First-principles data

At the r2SCAN+rVV10 level, Tl2AuAsSe4 [C2] shows an E_f of -0.2 eV per atom. According to r2SCAN+rVV10, AgVP2S6 [P2/c] has a layer-to-layer distance in the crystal of 6.48 Å and a shortest interlayer contact distance d_min of 3.62 Å. At the hybrid DFT (HSE06) level, MoUIn2O8 [Cmmm] shows a calculated smallest direct band-gap energy Eg,dir of 1.28 eV. At the PET-OMAD-S (machine-learned potential) level, Ga2ZnY [P4/nmm] (remark: without LO-TO splitting) shows a top zone-centre optical mode of 211 1/cm. At the r2SCAN with HSE06 band edges level, Mo3Ba in contact with amorphous HfO2 (remark: a learned potential made the glass; doubtful) shows a p-type Schottky barrier of 4.587 eV. At the r2SCAN + spin-orbit coupling level, holes in perovskite SrTaO2N [I4/mcm] (remark: The undoped crystal's own electrons and holes change the coefficient by 10 μV/K or more up to 10¹⁸ per cm³ at 900 K, and the second set's often at heavier doping and lower temperature too. Those values hang on the gap, and on giving electrons and holes the same relaxation time. r2SCAN usually makes a gap too narrow. HSE06 gives these bands a gap of 1.94 eV) shows a thermoelectric power at room temperature and a carrier density of 1e+18 cm⁻³ of 481 μV K⁻¹, a thermoelectric power at room temperature and a carrier density of 1e+19 cm⁻³ of 287 μV K⁻¹, a thermoelectric power at room temperature and a carrier density of 1e+20 cm⁻³ of 127 μV K⁻¹ and a thermoelectric power at room temperature and a carrier density of 1e+21 cm⁻³ of 52 μV K⁻¹. According to r2SCAN+U, CrIn2KF6 [Pnnm] has a hull distance of 36 meV atom⁻¹ and a theoretical density of 4.07 g/cm³. According to r2SCAN+U, PdFeKO4 [P2/m] has a potassium electric field gradient (Vzz) of -4.98 ×10²¹ V/m², an asymmetry parameter η of the K EFG tensor of 0.49, a K quadrupolar coupling constant CQ (absolute value) of 7.27 MHz, a highest zero-field quadrupole resonance frequency of the K nuclei of 3.78 MHz, an iron electric field gradient (Vzz) of 4.58 ×10²¹ V/m² and an asymmetry parameter η of the Fe EFG tensor of 0.17.